Calculated properties

1. intermetallic Sr7La (Fm-3m, no. 225): r2SCAN DOS at the Fermi level 0.83 per eV per atom
2. cesium copper sulfide CsCuS4 (P2_12_12_1, no. 19): r2SCAN + spin-orbit coupling (remark: The holes are so heavy that they may hop rather than move in bands, which the calculation assumes) thermoelectric power of the undoped crystal parallel to the a axis at 900 K -466 uV/K, Seebeck coefficient along b at zero doping and T = 900 K 66 uV/K, intrinsic c-axis thermopower at 900 K -112 uV/K
3. WSb2 (Pnnm): PBEsol electronic DOS in a window of about ±0.2 eV centered on the Fermi energy 0.795 states/eV per atom
4. yttrium nickel germanide Y2NiGe4 (Amm2, no. 38): r2SCAN elastic constant C44 58.4 GPa, elastic constant C55 65.1 GPa, elastic constant C66 57.4 GPa
5. indium gallium aluminum arsenide InGa3AlAs5 (R3m, no. 160): SevenNet-l3i5 (machine-learned potential) volume 24.9 Å3/atom
6. intermetallic La2Mg16Al (R3m, no. 160): r2SCAN real part ε1 of the complex permittivity for 633 nm light -21, imaginary dielectric function ε2(633 nm) 21
7. lanthanum scandium nickel phosphide LaScNiP2 (P6_3mc, no. 186): MACE-MPA-0 (machine-learned potential) (remark: without LO-TO splitting) highest Γ-point phonon frequency 293 cm⁻¹
8. La3BO3N2 (Pnma, no. 62): r2SCAN ε_inf 5.21, ε_ion 19.5, refractive index 2.28, birefringence δ 0.090, below-gap reflectance 0.153, electronic polarizability 18.1 Å³ per formula unit
9. manganese tantalum selenide Mn2TaSe6 (C2/m, no. 12): r2SCAN+rVV10 normalized volume derivative of the magnetic moment, (V/M)(dM/dV) 0.21, bulk modulus B 32.1 GPa
10. intermetallic HfNiPtGa (F-43m, no. 216): r2SCAN Hf–Ni nearest-neighbor distance 2.70 angstrom, Hf–Pt nearest-neighbor distance 2.70 angstrom, Ni–Ga nearest-neighbor distance 2.70 angstrom
11. SbSeO3F (P2_1/m, no. 11): r2SCAN + spin-orbit coupling VB spin splitting 0.00 meV, k-linear spin-splitting coefficient of the valence band 0.00 eV Å, conduction-band spin splitting 0.00 meV, SOC-induced spin-splitting parameter α (conduction band) 0.00 eV Å
12. Ti2CS MAX phase: r2SCAN+rVV10 volumetric mass density 4.69 g cm⁻³, energy relative to competing phases -55 meV per atom, cohesion energy 6.61 eV atom⁻¹, density of states at the Fermi level 0.23 per eV per atom; vs experimental value: density 4.62 g/cm³ (theoretical density from lattice parameters)
13. barium strontium silver phosphide BaSrAg2P2 (P-3m1, no. 164), -1.2% (0001) biaxial strain: PBEsol+SOC (remark: without LO-TO splitting) highest Γ-point phonon frequency 257 cm⁻¹
14. indium aluminum antimonide InAlSb2 (P3m1, no. 156), +4.5% (11-20) biaxial strain: SCAN E_strained − E_unstrained 37.60 meV per atom, avg. in-plane stress (+ = tension) 4.013 GPa
15. Bi3SbAs4 (Pm-3m): r2SCAN+rVV10 ⟨q_Bader⟩(Bi) 0.70 e, ⟨q_Bader⟩(Sb) 0.47 e, ⟨q_Bader⟩(As) -0.64 e
16. copper chromium hafnium sulfide Cu2Cr3HfS8 (Pmna, no. 53): r2SCAN phonon cut-off frequency ν_max 394 cm⁻¹, first moment of the normalized phonon density of states 231 cm⁻¹, Debye temperature θD from the average phonon frequency 442 K, largest phonon band gap 7 cm⁻¹, zero-point energy 42.9 meV per atom, specific isochoric heat capacity cv at T = 298 K 0.433 kJ/(kg K)